Sc2NbCrC3 in Cmcm
functional: r2SCAN
cell volume (28 atoms): 354.2 Å³

La2MnNbO6 in P2_1/c
functional: r2SCAN
cell volume (Z = 2): 265.6 Å³

In2SeS in Cm
functional: r2SCAN+D3(BJ)
cell volume: 203.2 Å³
number of formula units Z: 2
volume per atom: 25.40 Å³

MgYLu2O in P4/mmm
functional: MS-PBEl
conventional cell volume: 108.5 Å³
number of formula units Z: 1
volume per atom: 21.70 Å³

Sc2Se2S in Fddd
functional: r2SCAN+rVV10
unit cell volume: 1827 Å³
number of formula units Z: 16
volume per atom: 22.84 Å³

MoAlB MAB phase in Cmcm
functional: PBE
conventional cell volume: 140.5 Å³
number of atoms in the cell: 12

ScHfRh in P4/nmm
functional: r2SCAN
unit cell volume: 113.3 Å³
number of atoms in the cell: 6

AgCu2PS4 in I-42m
functional: PBE0
volume of the unit cell: 299.5 Å³
number of formula units Z: 2